{"formula": "K3NdDy2O6", "sg": "C2/m", "xc": "hybrid DFT (HSE06)", "remark": "4f levels left out", "calculated E_g [eV]": 5.35}
{"formula": "TaW3C2N2", "sg": "P3m1", "xc": "MS0", "density of electronic states g(E) within roughly 0.2 eV on either side of the Fermi level [states/eV per atom]": 0.305}
{"formula": "Al3Cu2PdZr2Sc", "sg": "Amm2", "xc": "SCAN+rVV10", "formation energy per atom [eV per atom]": -0.69}
{"formula": "C16H11N4O3Re", "sg": "P-1", "xc": "r²SCAN+rVV10", "occupation n_2p per N atom": 3.5, "occupied N 2p band centre relative to the VBM [eV]": -4.57, "occupation n_1s per H atom": 0.7, "occupied H 1s band centre relative to the VBM [eV]": -6.42}
{"formula": "Mg2Pd5Sn", "sg": "Pbam", "xc": "DFT (r2SCAN)", "G-modulus [GPa]": 54, "elastic modulus [GPa]": 143}
{"formula": "BeGdRbS3", "sg": "Cmcm", "xc": "r²SCAN+rVV10", "energy above the convex hull [meV atom⁻¹]": 58, "atomisation energy per atom [eV per atom]": 4.82, "mass per unit volume [g/cm^3]": 3.91}
{"formula": "Co(0001) on SrMoO4(112) (scheelite structure)", "xc": "r²SCAN+rVV10", "interfacial separation [Å]": 1.39}
{"formula": "RuLaSr2O6", "sg": "P2_1/c", "xc": "hybrid DFT (HSE06)", "calculated E_g^dir [eV]": 2.71}
{"formula": "Mg2Pd8Sn", "sg": "C2/m", "xc": "DFT (r2SCAN)", "minimum magnesium–palladium bond distance d_min [Å]": 2.67, "minimum palladium–tin bond distance d_min [Å]": 2.71, "NN Pd–Pd separation [Å]": 2.74}
{"formula": "SnCdCu2S3Se", "sg": "Cc", "xc": "r²SCAN-L", "remark": "doubtful: it includes the strain energy of another functional's geometry", "E_rel (reference: Cm ordering, 67% unlike pairs) [meV atom⁻¹]": 75.51}
{"formula": "La2OCl", "sg": "R-3m", "xc": "DFT (r2SCAN)", "in-plane ρλ product [10⁻¹⁶ Ω m²]": 12.45, "ρ_0λ along c [10⁻¹⁶ Ω m²]": 13.83}
{"formula": "Mn2Ba3O6", "sg": "I4/mmm", "xc": "r²SCAN+U", "remark": "may be too low, without LO-TO splitting", "maximum phonon frequency [cm^-1]": 518}
{"formula": "Y3Ag3Au2", "sg": "P-62m", "xc": "DFT (r2SCAN)", "K_0 [GPa]": 82}
{"formula": "CuV2S4", "sg": "F-43m", "xc": "DFT (r2SCAN)", "G-modulus [GPa]": 42.1, "elastic modulus [GPa]": 111, "Poisson ratio (ν)": 0.32, "mass per unit volume [g/cm^3]": 4.09, "hydrostatic bulk modulus [GPa]": 102, "A^U": 0.24, "experimental value": "CuV2S4 (spinel, Fd-3m): density = 4.12 g/cm³ (X-ray density)"}
{"formula": "InTl2NaBr4", "sg": "P2/m", "xc": "r²SCAN+rVV10", "minimum sodium–bromine bond distance d_min [Å]": 3.04, "minimum indium–bromine bond distance d_min [Å]": 3.21, "minimum thallium–bromine bond distance d_min [Å]": 3.23}
{"formula": "Pu2Cs3Br9", "sg": "P-3m1", "xc": "r²SCAN+rVV10", "energy above the convex hull [meV atom⁻¹]": 24, "atomisation energy per atom [eV per atom]": 3.66, "mass per unit volume [g/cm^3]": 5.01, "formation energy per atom including spin-orbit coupling [eV per atom]": -1.992}